DFT results

| compound | space group | system | theory | remark | result |
|---|---|---|---|---|---|
| ZnO (10-10) contacted by ScB2 | - | - | r²SCAN with HSE06 band edges | this method failed its lab check | n-type Schottky barrier height -0.47 eV; p-type Schottky barrier height 2.97 eV |
| monoclinic CoSeO3·H2O | #14 | - | r²SCAN+U+rVV10 | - | theoretical Eg 3.51 eV |
| bromellite (BeO) | - | H_i-B_Be pair | HSE06 | B_Be–H_i(-4) may not be converged | metastable E(-4/-3) - E_VBM 8.32 eV; metastable E_CBM - E(-4/-3) 1.26 eV |
| monoclinic YO(OH) | - | n-type carriers | r²SCAN + SOC | - | maximum S²σ/τ at 300 K 5.6 ×10¹⁰ W/(m K² s); maximum S²σ/τ at 600 K 20 ×10¹⁰ W/(m K² s); maximum S²σ/τ at 900 K 38 ×10¹⁰ W/(m K² s) |